Formula  Space group  Case  Functional  Remark  Result  experiment
Tl2AgF7  Cmmm  -  r2SCAN  -  computed minimum direct band gap 1.39 eV; computed SOC-corrected band gap 1.23 eV  -
NaCeClF4  C2/m  -  HSE06  -  computed minimum direct band gap 2.34 eV; computed SOC-corrected band gap 2.21 eV; computed SOC-corrected minimum direct gap 2.22 eV  -
SrAgAsO4  Imma  -  HSE06  -  computed minimum direct band gap 3.06 eV; computed SOC-corrected band gap 3.05 eV  -
BaSr2Fe2N4  P-1  -  r2SCAN  -  computed minimum direct band gap 0.67 eV  -
2H-CuAlO2  P63/mmc  -  r2SCAN0  -  computed minimum direct band gap 4.92 eV; ρ_calc 5.21 g/cm^3; decomposition energy ΔEd (compound minus competing phases) -27 meV atom⁻¹  CuAlO2 (delafossite, R-3m): density = 5.06 g/cm³
NbSbO5  C2/c  -  r2SCAN  -  computed minimum direct band gap 3.08 eV; computed SOC-corrected band gap 2.73 eV  -
RbNdO2  R-3m  -  HSE06  4f levels left out  computed minimum direct band gap 4.90 eV  -
BaSnTeO6  P312  -  HSE06  -  computed minimum direct band gap 4.65 eV; computed SOC-corrected band gap 4.56 eV  -
Nb3TeCl7  P-3m1  -  HSE06  -  computed minimum direct band gap 1.57 eV; computed SOC-corrected band gap 1.57 eV; computed SOC-corrected minimum direct gap 1.57 eV  -
ordered AgIn0.5Al0.5O2  P-3m1  -  HSE06  -  computed minimum direct band gap 3.01 eV  -
Mn4SiO4(TeO3)Br2  P21/m  -  HSE06  -  computed minimum direct band gap 3.80 eV; computed SOC-corrected band gap 3.73 eV  -
Ba2ZnV2O8  P21/c  on the r2SCAN structure  an optimally tuned hybrid with spin-orbit coupling  -  computed minimum direct band gap 5.97 eV  -